Simulation summary

1. Mg2HgSe3 (Cmc21): r²SCAN formation energy -1.06 eV atom⁻¹
2. Co4 Ga1 Nb1 (F-43m): r²SCAN mean Nb Bader volume 13.8 Å³, mean Co Bader volume 11.8 Å³, mean Ga Bader volume 13.8 Å³
3. amorphous Hf₀.₅₄Al₀.₂₃Sr₀.₂₃O₁.₆₅₅: r2SCAN+rVV10 (remark: a learned potential made the glass) electronic dielectric constant 3.62, ε(0) 15.1
4. hexagonal zinc metatitanate: r²SCAN (remark: without LO-TO splitting) ω_max(Γ) 704 1/cm
5. Ca2 O8 V3 (C2/m): GW (G₀W₀@r2SCAN) abs(E_VBM↑ − E_VBM↓) 2.63 eV, absolute energy difference between the majority- and minority-spin CBMs 0.56 eV, Z factor at the valence band edge 0.66, quasiparticle weight at the conduction band minimum 0.68
6. Mn1 O6 W1 Zn2 (R3): r2SCAN+U Mn-site μ_spin magnitude (incl. SOC) 4.16 μB
7. ScO₂ (scandium dioxide) (C2/m), N(O), 4i site at (0.4, 0, 0.55), in equilibrium with the host's decomposition products: r2SCAN with HSE06 band edges (remark: further charges may be stable) defect formation energy E^f for a mid-gap Fermi level 4.04 eV
8. In1 O6 Pd3 (Cmmm): HSE max abs(m) in Pd atomic spheres 0.30 μB
9. ordered Cs₀.₅K₀.₅Au (Amm2): r²SCAN hull distance 24 meV/atom, crystal binding energy relative to isolated atoms 2.42 eV atom⁻¹, calculated density 6.41 g/cc, E_form (SOC) -0.290 eV atom⁻¹
10. Cd1 Cs1 Np1 Te3 (Cmcm): r2SCAN+rVV10 Vzz(Cs) 2.08 ×10²¹ V/m², EFG asymmetry (Cs) 0.44, Cs quadrupolar coupling constant CQ (absolute value) 0.173 MHz, frequency of the uppermost Cs NQR line 0.036 MHz, Vzz(Cd) -5.65 ×10²¹ V/m², EFG asymmetry (Cd) 0.30
11. Bi1 Mg5 Pd6 (Cmmm): r²SCAN Pd 4d contribution to N(EF) in states per eV per Pd atom 0.21, Bi 6s contribution to N(EF) in states per eV per Bi atom 0.079, Bi 6p contribution to N(EF) in states per eV per Bi atom 0.56
12. HfCu6Zn5 (Cmmm): r²SCAN per-atom electron population of the occupied Hf(5d) states 3.8, occupied Hf 5d band center relative to the Fermi level -2.78 eV, per-atom electron population of the occupied Cu(3d) states 9.8, occupied Cu 3d band center relative to the Fermi level -3.62 eV, per-atom electron population of the occupied Zn(3d) states 10, occupied Zn 3d band center relative to the Fermi level -7.79 eV